First-principles data

compound & space group & functional & result \\
\hline
zinc dioxide & P4$_{2}$/mnm & PET-OMAD-S (machine-learned potential) & volume of the conventional unit cell (Z = 2) 61.44 Å³ \\
Ba$_{2}$Cl$_{2}$NiO$_{10}$Te$_{4}$ & P-1 & r2SCAN+U & volume of the conventional unit cell 353.8 Å³; number of atoms in the cell 19 \\
AlAu$_{3}$Ba$_{2}$ & Pmm2 & r2SCAN & volume of the conventional unit cell (Z = 1) 170.8 Å³ \\
CdNi$_{3}$O$_{4}$ & Pm-3n & OFR2 & volume of the conventional unit cell (Z = 2) 157.7 Å³; volume per atom 9.855 Å³ \\
rock-salt AgF & Fm-3m & PET-MAD-S 1.6 (machine-learned potential) & volume of the conventional unit cell (Z = 4) 119.4 Å³ \\
Au$_{6}$ScZn & Cm & PBEsol & volume of the conventional unit cell (48 atoms) 814.0 Å³ \\
RuSiTa & P-6m2 & PET-OMat-S (machine-learned potential) & volume of the conventional unit cell (Z = 1) 44.88 Å³ \\
ScFe4Si2 & P42/mnm & PBEsol & volume of the conventional unit cell (Z = 2) 171.0 Å³; volume per atom 12.21 Å³ \\
CrFeScSi$_{2}$ & Cmme & r2SCAN & volume of the conventional unit cell 298.4 Å³; number of formula units Z 4 \\
B$_{3}$F$_{11}$Na$_{2}$ & C2 & PBE & volume of the conventional unit cell 619.5 Å³; number of formula units Z 2; volume per atom 19.36 Å³ \\
BaCuFSe & P4/nmm & PBEsol & volume of the conventional unit cell (Z = 2) 157.1 Å³ \\
Hg$_{2}$SeTe & P-4m2 & N12-SX & volume of the conventional unit cell 130.1 Å³; number of formula units Z 1; volume per atom 32.53 Å³ \\
HfN$_{5}$Nb$_{4}$ & C2/m & PET-OMat-S (machine-learned potential) & volume of the conventional unit cell 224.9 Å³; number of atoms in the cell 20 \\
BiTiO3Cl & C2/m & HSE06 & volume of the conventional unit cell 387.6 Å³; number of formula units Z 4 \\
RbPmF4 & P4/mmm & r2SCAN & volume of the conventional unit cell 103.4 Å³; number of atoms in the cell 6 \\
C$_{3}$Ge$_{2}$Si$_{5}$ & R3m & PET-OMAD-S (machine-learned potential) & volume of the conventional unit cell (hexagonal axes) 405.1 Å³; number of atoms in the cell 30 \\
Cl$_{3}$HfK & P6$_{3}$/mmc & r2SCAN & volume of the conventional unit cell (Z = 2) 257.6 Å³; volume per atom 25.76 Å³ \\
lithium cobalt dioxide & Pmmn & PET-OMat-S (machine-learned potential) & volume of the conventional unit cell 65.72 Å³; number of formula units Z 2 \\
Al$_{3}$CaIr$_{2}$ & P4/mmm & r2SCAN & volume of the conventional unit cell 98.44 Å³; number of formula units Z 1 \\
IrNdP & I4$_{1}$md & PBEsol & volume of the conventional unit cell (Z = 4) 227.8 Å³ \\
AgAsCa & P2$_{1}$/m & r2SCAN & volume of the conventional unit cell 385.6 Å³; number of formula units Z 6; volume per atom 21.42 Å³ \\
HPbPd$_{3}$ & Pm-3m & r2SCAN & volume of the conventional unit cell 70.05 Å³; number of formula units Z 1; volume per atom 14.01 Å³ \\
Al$_{2}$RhZr & P4/mmm & LDA & volume of the conventional unit cell 63.04 Å³; number of atoms in the cell 4; volume per atom 15.76 Å³ \\
C49 titanium disilicide & Cmcm & PBE & volume of the conventional unit cell (Z = 4) 172.7 Å³ \\